r²SCAN run on Ru7Ba8O24 (#164) finished: mean surface energy of the equilibrium shape = 0.68 J/m², elongation of the equilibrium shape = 1, sphericity of the equilibrium shape = 0.85, formation energy of a 5 nm particle = -1.981 eV per atom
r²SCAN run on Nb6Ba4O13 (#139) finished: mean surface energy of the equilibrium shape = 0.83 J/m², share of the equilibrium shape on its main form of face = 56 %, flatness of the equilibrium shape = 2.58, elongation of the equilibrium shape = 1, sphericity of the equilibrium shape = 0.76, formation energy of a 5 nm particle = -2.765 eV per atom
r2SCAN+rVV10 run on Hf6CuBi6S19Cl5 (#11) (remark: with most of the surface rearranged) finished: mean surface energy of the equilibrium shape = 0.31 J/m², share of the equilibrium shape on its main form of face = 30 %, flatness of the equilibrium shape = 1.13, elongation of the equilibrium shape = 2.51, sphericity of the equilibrium shape = 0.81, formation energy of a 5 nm particle = -1.137 eV per atom
r2SCAN+rVV10 run on BeZnTe2 (#122) finished: mean surface energy of the equilibrium shape = 0.502 J/m², share of the equilibrium shape on its main form of face = 66 %, flatness of the equilibrium shape = 1, elongation of the equilibrium shape = 1, sphericity of the equilibrium shape = 0.90, formation energy of a 5 nm particle = -0.387 eV per atom
r²SCAN run on Na2Si2O5 (sodium disilicate) (#55) finished: mean surface energy of the equilibrium shape = 0.74 J/m², share of the equilibrium shape on its main form of face = 34 %, flatness of the equilibrium shape = 1.03, elongation of the equilibrium shape = 1.27, sphericity of the equilibrium shape = 0.89, formation energy of a 5 nm particle = -2.542 eV per atom
r²SCAN run on Sr2CaRh (Pnma) finished: mean surface energy of the equilibrium shape = 0.51 J/m², share of the equilibrium shape on its main form of face = 24.5 %, flatness of the equilibrium shape = 1.11, elongation of the equilibrium shape = 1.13, sphericity of the equilibrium shape = 0.95, formation energy of a 5 nm particle = -0.078 eV per atom